First-principles data

Q: What does r2SCAN+rVV10 give for tin carbide (space group R3̄)?
A: The unit cell volume (hexagonal axes, Z = 72) is 2717 Å³.

Task: estimate the r2SCAN result for Ni4BPb (space group P4/mmm).
Answer: volume of the conventional unit cell (Z = 1) 76.98 Å³ and volume per atom 12.83 Å³

Task: estimate the r2SCAN result for K₂Li₂SSe (space group P4mm).
Answer: unit cell volume 137.6 Å³, number of atoms in the cell 6 and volume per atom 22.93 Å³

Task: estimate the PBEsol result for L12 ScPt₃.
Answer: conventional cell volume (Z = 1) 61.70 Å³

Task: estimate the r2SCAN+U result for Ni2Mn3O8 (space group C2/m).
Answer: volume of the unit cell 259.2 Å³ and number of atoms in the cell 26

Task: estimate the r2SCAN result for K2AcLaTe4 (space group P2/m).
Answer: unit cell volume (Z = 1) 324.3 Å³

Task: estimate the r2SCANh result for A15 trichromium silicide.
Answer: unit cell volume 113.2 Å³ and number of atoms in the cell 8

Q: What does LAK give for alpha′-Ag₃In?
A: The conventional cell volume is 82.03 Å³, the number of atoms in the cell is 4 and the volume per atom is 20.51 Å³.

Task: estimate the r2SCAN result for the nickel ruthenium beryllium germanide NiRu₂Be₂Ge (space group P3̄m1).
Answer: unit cell volume (Z = 1) 66.54 Å³

Task: estimate the SevenNet-l3i5 (machine-learned potential) result for the magnesium lead selenide MgPb₂Se₃ (space group P3̄m1).
Answer: unit cell volume 161.7 Å³ and number of formula units Z 1

Q: What does r2SCAN give for the Ag-Ni-Sn compound Ag₂NiSn (space group P4/nmm)?
A: The volume of the unit cell is 132.9 Å³ and the number of formula units Z is 2.

Task: estimate the SevenNet-l3i5 (machine-learned potential) result for Ba2TiNbO6 (space group P4/mmm).
Answer: unit-cell volume 137.7 Å³ and number of atoms in the cell 10

Q: What does PBEsol give for the Au-Pt compound AuPt₂ (space group P3̄m1)?
A: The unit cell volume (Z = 1) is 46.86 Å³.

Task: estimate the rev-vdW-DF2 result for the zinc tin oxide ZnSnO₂ (space group P4mm).
Answer: cell volume (4 atoms) 69.05 Å³

Q: What does EAM (force field) give for the Ti-Ni-Al compound TiNiAl₃ (space group P3m1)?
A: The cell volume (5 atoms) is 86.71 Å³.

Q: What does r2SCAN give for the Mg-In-Zn-Sn compound MgIn₂ZnSn₂ (space group Ibam)?
A: The unit cell volume is 590.3 Å³ and the number of formula units Z is 4.

Task: estimate the r2SCAN result for the barium americium iridium oxide Ba₄AmIr₃O₁₂ (space group C2/m).
Answer: unit cell volume (40 atoms) 588.0 Å³ and volume per atom 14.70 Å³

Task: estimate the r2SCAN result for Ti₂AlC MAX phase.
Answer: unit-cell volume (Z = 2) 110.8 Å³ and volume per atom 13.85 Å³

Task: estimate the HSEsol result for KLaMgTeO₆ (space group P2₁/m).
Answer: unit-cell volume 243.8 Å³, number of atoms in the cell 20 and volume per atom 12.19 Å³

Q: What does r2SCAN give for the copper zinc zirconium nitride CuZn₃Zr₄N₈ (space group Cm)?
A: The cell volume V (Z = 2) is 393.0 Å³.

Task: estimate the r2SCAN+rVV10 result for cobalt monoboride (space group I4₁/amd).
Answer: cell volume V 121.6 Å³, number of formula units Z 8 and volume per atom 7.602 Å³

Task: estimate the PBEsol result for the Fe-Pt-Ni compound Fe₃PtNi₂ (space group P4/mmm).
Answer: cell volume (Z = 1) 70.54 Å³

Task: estimate the r2SCAN result for the Hf-Al compound Hf₃Al₂ (space group P4₂/mnm).
Answer: cell volume V 391.6 Å³ and number of atoms in the cell 20

Task: estimate the PBEsol result for Na₂PbGeS₄ (space group C2/m).
Answer: conventional cell volume (Z = 2) 345.1 Å³

Q: What does r2SCAN give for Ge₃Si (space group P6̄m2)?
A: The conventional cell volume (8 atoms) is 176.4 Å³.

Q: What does PET-OMat-S (machine-learned potential) give for the Zr-Zn compound Zr₃Zn (space group Pm3̄m)?
A: The unit cell volume (4 atoms) is 82.39 Å³.

Q: What does PBE give for Sr2TiRuO6 (space group P4/mcc)?
A: The unit cell volume (20 atoms) is 245.0 Å³.

Q: What does r2SCAN+rVV10 give for Ba2CoAuN (space group P4/mmm)?
A: The unit cell volume is 114.8 Å³ and the number of atoms in the cell is 5.

Task: estimate the r2SCAN+rVV10 result for AlGe₅Bi₂ (space group P6₃/mmc).
Answer: unit cell volume 441.6 Å³ and number of formula units Z 2

Q: What does GFN1-xTB (tight binding) give for germanium-I?
A: The unit cell volume is 195.1 Å³ and the number of atoms in the cell is 8.

Task: estimate the HSE06 result for Ba2SrIn2As4 (space group C2/m).
Answer: volume of the unit cell 544.8 Å³ and number of atoms in the cell 18

Task: estimate the r2SCAN result for HgZnS2 (space group P63mc).
Answer: volume of the unit cell 362.5 Å³ and number of formula units Z 4